Within PBEsol+DMFT, Nb3Ta2Zr (P4/mmm, no. 123) is found to have a Sommerfeld parameter γ of 23.268 mJ/(mol K²).